DFT results

With PBEsol + SOC, we obtain for Hf4C3N in Pm-3m an electron phonon coupling lambda of 0.33, a three lowest branches share of lambda of 17 %, a superconducting temperature of 0.10 K, a superconducting temperature anisotropic of 0.11 K, a superconducting temperature by McMillan's formula of 0.13 K and a superconducting temperature by Allen and Dynes formula of 0.13 K.
With PBEsol + SOC, we obtain for tetragonal ZrPd<sub>2</sub>Pt<sub>5</sub> in I4/mmm, tetragonal an electron phonon coupling lambda of 0.30, a three lowest branches share of lambda of 25 %, a superconducting temperature of 0.00 K, a superconducting temperature anisotropic of 0.00 K, a Sommerfeld coefficient with phonon enhancement of 26 mJ/(K² mol of formula units) and a states of both spins at Fermi level of 1.06 per eV per atom.
Calculations on orthorhombic Sr<sub>2</sub>PdPt<sub>2</sub> in Immm, orthorhombic with PBEsol + SOC yield an electron phonon coupling lambda of 0.21, a three lowest branches share of lambda of 36 %, a superconducting temperature of 0.00 K, a superconducting temperature anisotropic of 0.00 K, a Sommerfeld coefficient with phonon enhancement of 5.4 mJ/(K² mol of formula units) and a states of both spins at Fermi level of 0.38 per eV per atom.
With PBEsol + SOC, we obtain for hexagonal LaPtIn in P-62m, hexagonal an electron phonon coupling lambda of 0.43, a three lowest branches share of lambda of 20 %, a superconducting temperature of 0.33 K, a superconducting temperature anisotropic of 0.34 K, a superconducting temperature by McMillan's formula of 0.38 K and a superconducting temperature by Allen and Dynes formula of 0.39 K.
With PBEsol + SOC, we obtain for CrB-type HfAl an electron phonon coupling lambda of 0.44, a three lowest branches share of lambda of 59 %, a superconducting temperature of 0.48 K, a superconducting temperature anisotropic of 0.50 K, a superconducting temperature by McMillan's formula of 0.55 K and a superconducting temperature by Allen and Dynes formula of 0.56 K.
With r2SCAN meta-GGA, we obtain for tetragonal Pd<sub>5</sub>ZnS in P4/mmm, tetragonal an electron phonon coupling lambda of 0.31, a three lowest branches share of lambda of 41 %, a superconducting temperature of 0.00 K, a superconducting temperature anisotropic of 0.00 K, a Sommerfeld coefficient with phonon enhancement of 7.1 mJ/(K² mol of formula units) and a states of both spins at Fermi level of 0.33 per eV per atom.
With r2SCAN meta-GGA, we obtain for orthorhombic WMo in Cmmm, orthorhombic an electron phonon coupling lambda of 0.33, a three lowest branches share of lambda of 52 %, a superconducting temperature of 0.00 K, a superconducting temperature anisotropic of 0.14 K, a Sommerfeld coefficient with phonon enhancement of 2.9 mJ/(K² mol of formula units) and a states of both spins at Fermi level of 0.46 per eV per atom.
Calculations on DyCuGe in P63mc with r2SCAN meta-GGA yield an electron phonon coupling lambda of 0.14, a three lowest branches share of lambda of 23 %, a superconducting temperature without 4f moments of 0.00 K, a superconducting temperature anisotropic without 4f moments of 0.00 K, a Sommerfeld coefficient with phonon enhancement of 1.2 mJ/(K² mol of formula units) and a states of both spins at Fermi level of 0.15 per eV per atom.